Simulation summary

WC predicts that MnPt6In (P4/mmm) has a total spin moment of 4.01 μB per formula unit.
DFT-r2SCAN predicts that Ga2GeSb (I-42d) has a total spin moment of 0.00 μB per formula unit.
r²SCAN+rVV10 gives TaMoCN (Pmm2) a total spin moment of 0.00 μB per formula unit.
DFT-r2SCAN gives Na2CdS2 (P-1) a total spin moment of 0.00 μB per formula unit.
DFT-HSE06 predicts that Na2Pb2O3 (I2_13) has a total spin moment of 0.00 μB per formula unit.
PW91 gives LiMnPO4 (LMP) (Pnma) (remark: other calculations of this phase find no net moment) a total spin moment of 5.00 μB per formula unit.
AM05 gives TiFe2Ga (Fm-3m) a total spin moment of 0.92 μB per formula unit.
r²SCAN+rVV10 predicts that NaSnP (P-3m1) has a total spin moment of 0.00 μB per formula unit.